Simulation summary

We ran HSE06 + spin-orbit coupling on mobile electrons in MgGeN2 (magnesium germanium nitride) (space group I-42d) and found that its maximum PF/τ at 300 K is 2.1 ×10¹⁰ W/(m K² s), its maximum PF/τ at 600 K is 5.7 ×10¹⁰ W/(m K² s) and its maximum PF/τ at 900 K is 10 ×10¹⁰ W/(m K² s).
We ran r2SCAN + spin-orbit coupling on holes in Cu2HgSiTeS3 (space group Cm) (remark: The undoped crystal's own electrons and holes change the coefficient by 10 μV/K or more up to 10¹⁸ per cm³ at 600 K and up to 10¹⁹ at 900 K, and the second set's often at heavier doping and lower temperature too. Those values, of which some even have their sign reversed, hang on the gap, and on giving electrons and holes the same relaxation time. r2SCAN usually makes a gap too narrow. HSE06 gives these bands a gap of 1.21 eV) and found that its maximum PF/τ at 300 K is 18 ×10¹⁰ W/(m K² s), its maximum PF/τ at 600 K is 43 ×10¹⁰ W/(m K² s) and its maximum PF/τ at 900 K is 61 ×10¹⁰ W/(m K² s).
We ran r2SCAN + spin-orbit coupling on positive charge carriers (holes) in anti-Ruddlesden-Popper Ca4P2O and found that its maximum PF/τ at 300 K is 10 ×10¹⁰ W/(m K² s), its maximum PF/τ at 600 K is 30 ×10¹⁰ W/(m K² s) and its maximum PF/τ at 900 K is 48 ×10¹⁰ W/(m K² s).
We ran HSE06 + spin-orbit coupling on positive charge carriers (holes) in tetragonal LaBiOS2 and found that its maximum PF/τ at 300 K is 15 ×10¹⁰ W/(m K² s), its maximum PF/τ at 600 K is 25 ×10¹⁰ W/(m K² s) and its maximum PF/τ at 900 K is 36 ×10¹⁰ W/(m K² s).
When positive charge carriers (holes) in Ge3Te2Se (space group C2/m) is calculated with r2SCAN + spin-orbit coupling (remark: The undoped crystal's own electrons and holes change the coefficient by 10 μV/K or more up to 10¹⁸ per cm³ at 300 K, up to 10¹⁹ at 600 K and up to 10²⁰ at 900 K, and the second set's often at heavier doping and lower temperature too. Those values hang on the gap, and on giving electrons and holes the same relaxation time. r2SCAN usually makes a gap too narrow. HSE06 gives these bands a gap of 0.31 eV), the maximum PF/τ at 300 K is 40 ×10¹⁰ W/(m K² s), the maximum PF/τ at 600 K is 98 ×10¹⁰ W/(m K² s) and the maximum PF/τ at 900 K is 150 ×10¹⁰ W/(m K² s).
When mobile electrons in Ga2Se5 (space group I4/m) is calculated with HSE06 + spin-orbit coupling, the maximum power factor divided by relaxation time at 300 K with a Seebeck coefficient magnitude of at least 100 μV/K is 19 ×10¹⁰ W/(m K² s).
When positive charge carriers (holes) in HfS3 (hafnium trisulfide) (space group P21/m) is calculated with r2SCAN + spin-orbit coupling, the maximum PF/τ at 300 K is 14 ×10¹⁰ W/(m K² s), the maximum PF/τ at 600 K is 34 ×10¹⁰ W/(m K² s) and the maximum PF/τ at 900 K is 55 ×10¹⁰ W/(m K² s).
When positive charge carriers (holes) in La2HfN2Se2 (space group I4/mmm) is calculated with r2SCAN + spin-orbit coupling (remark: The undoped crystal's own electrons and holes change the coefficient by 10 μV/K or more up to 10¹⁸ per cm³ at 900 K, and the second set's often at heavier doping and lower temperature too. Those values hang on the gap, and on giving electrons and holes the same relaxation time. r2SCAN usually makes a gap too narrow. HSE06 gives these bands a gap of 1.59 eV), the maximum power factor divided by relaxation time at 300 K with a Seebeck coefficient magnitude of at least 100 μV/K is 3.5 ×10¹⁰ W/(m K² s).